Computed values

| formula | symmetry | functional | remark | result |
|---|---|---|---|---|
| Sc4NiCu3 | P4/mmm | r²SCAN | - | conventional cell volume (8 atoms) 132.8 Å³; volume per atom 16.59 Å³ |
| ThOTe | P4/nmm | AM05 | - | unit cell volume (6 atoms) 126.3 Å³ |
| Cu3Au-type CdPt3 | - | GGA-PBE | - | volume of the conventional unit cell (Z = 1) 65.93 Å³ |
| NbAu4 | R-3m | MACE-MPA-0 (machine-learned potential) | - | unit cell volume (hexagonal axes) 270.6 Å³; number of atoms in the cell 15 |
| CsPbI3 | I4/mcm | GGA-PBE | - | unit cell volume (20 atoms) 1017 Å³ |
| Sr3Ni2O5 | Cmmm | GGA-PBEsol | doubtful | unit cell volume (Z = 2) 267.2 Å³ |
| IrBi2 | Pnnm | r²SCAN | - | cell volume V 152.3 Å³; number of formula units Z 2 |
| Ca4Au3Sb | I4/mmm | r²SCAN+rVV10 | - | unit-cell volume 389.0 Å³; number of atoms in the cell 16 |